At the r2SCAN+rVV10 level, ZnAg$_{2}$IBr$_{3}$ (R$\bar{3}$m) shows a net magnetic moment μ of 0.0 μ_B/atom.

According to r2SCAN+rVV10, Sn$_{2}$MgF$_{6}$ (Fm$\bar{3}$m) has a net magnetic moment μ of 0.0 μ_B/atom.

According to r2SCAN, IrY$_{2}$Si$_{3}$ (P6/mmm) has a net magnetic moment μ of 0.0 μ_B/atom.

At the r2SCAN0 level, Ga$_{2}$BO$_{3}$F$_{3}$ (R32) shows a net magnetic moment μ of 0.0 μ_B/atom.

According to r2SCAN+rVV10, Sn$_{3}$ScCl$_{9}$ (R$\bar{3}$) has a net magnetic moment μ of 0.0 μ_B/atom.

At the r2SCAN+rVV10 level, Mo$_{3}$TlSe$_{3}$ (P6$_{3}$/m) shows a net magnetic moment μ of 0.0 μ_B/atom.

At the r2SCAN level, Na3SbS4 (I-43m) shows a net magnetic moment μ of 0.0 μ_B/atom.

At the r2SCAN+rVV10 level, SnLa$_{2}$I$_{2}$ (R$\bar{3}$m) shows a net magnetic moment μ of 0.0 μ_B/atom.

According to r2SCAN+rVV10, KSiBO4 (R-3m) has a net magnetic moment μ of 0.0 μ_B/atom.

According to r2SCAN+rVV10, KTeO$_{3}$ (R3) has a net magnetic moment μ of 0.0 μ_B/atom.

At the r2SCAN level, ScNiGa3 (Pm-3m) shows a net magnetic moment μ of 0.0 μ_B/atom.

According to r2SCAN, MgNaN (P$\bar{4}$2$_{1}$m) has a net magnetic moment μ of 0.0 μ_B/atom.

At the PBE+U level, Fe$_{2}$O$_{3}$ (R$\bar{3}$c) shows a net magnetic moment μ of 2.0 μ_B/atom. In the lab, it shows a saturation moment per atom of 0.002 μB (α (hematite), in a saturating field, along perpendicular to [111], weak ferromagnetic moment of canted antiferromagnet).

According to r2SCAN+D4, BiCl$_{3}$ (Cmcm) has a net magnetic moment μ of 0.0 μ_B/atom.

At the r2SCAN level, Er₃CuSiS₇ (P6₃) (remark: 4f moments left out) shows a net magnetic moment μ of 0.0 μ_B/atom.

At the HSE06 level, BiCs$_{3}$TeO$_{6}$ (R3m) shows a net magnetic moment μ of 0.0 μ_B/atom.

At the HSE06 level, WHgBa$_{2}$O$_{6}$ (I4/m) shows a net magnetic moment μ of 0.0 μ_B/atom.

According to r2SCAN, Co$_{3}$Si (Fm$\bar{3}$m) has a net magnetic moment μ of 1.1 μ_B/atom.

According to r2SCANh, NaAsTe$_{2}$ (Cc) has a net magnetic moment μ of 0.0 μ_B/atom.

At the r2SCAN level, Rb$_{6}$Te$_{2}$O$_{3}$F$_{2}$ (R3m) shows a net magnetic moment μ of 0.0 μ_B/atom.

According to r2SCAN+U, RuCoCa$_{2}$O$_{5}$ (Cc) has a net magnetic moment μ of 0.1 μ_B/atom.

At the r2SCAN level, anti-CdI2-type W$_{2}$C shows a net magnetic moment μ of 0.0 μ_B/atom.

According to r2SCAN+rVV10, ScCaLiN$_{2}$ (P3m1) has a net magnetic moment μ of 0.0 μ_B/atom.

According to r2SCAN, Zr$_{2}$O$_{3}$Se (P2$_{1}$/m) has a net magnetic moment μ of 0.0 μ_B/atom.